Calculated properties

When ZrTiSnS6 in #146 is calculated with rVV10, the unit-cell volume (hexagonal axes, 27 atoms) is 603.1 Å³.

When Li10Si2As in #166 is calculated with DFT (PBE), the volume of the unit cell (hexagonal axes) is 570.2 Å³, the number of atoms in the cell is 39 and the volume per atom is 14.62 Å³.

When Y4HfN5 in #71 is calculated with r2SCAN meta-GGA, the unit cell volume (Z = 2) is 277.8 Å³.

When Na2H4GaO4Cl in #129 is calculated with MACE-MPA-0+D3(BJ) (machine-learned potential), the cell volume V is 290.8 Å³, the number of atoms in the cell is 24 and the volume per atom is 12.11 Å³.

When Pd2InPb3 in #42 is calculated with PET-OMAD-S (machine-learned potential), the volume of the unit cell (24 atoms) is 532.8 Å³ and the volume per atom is 22.20 Å³.

We ran r2SCAN+rVV10 on BiInSe3 in #36 and found that its unit cell volume is 602.0 Å³, its number of formula units Z is 4 and its volume per atom is 30.10 Å³.

We ran BLYP+D3 on GeGaBiSe in #156 (remark: doubtful: it relaxed to a cell whose proportions differ from the given one's by over 8%) and found that its volume of the unit cell is 120.1 Å³ and its number of atoms in the cell is 4.

When YNiGe in I41md is calculated with r2SCAN meta-GGA, the unit cell volume (12 atoms) is 225.0 Å³.

We ran DFT (PBE) on In2AlP3 in #156 and found that its unit-cell volume (Z = 1) is 146.8 Å³.

When Hf2RuNi in #139 is calculated with DFT (PBE), the volume of the conventional unit cell is 133.2 Å³ and the number of atoms in the cell is 8.

When LiCa2Al in #225 is calculated with r2SCAN meta-GGA, the cell volume (16 atoms) is 442.1 Å³.

When Ta5Ru6Pt in #71 is calculated with r2SCAN meta-GGA, the volume of the unit cell is 372.9 Å³ and the number of atoms in the cell is 24.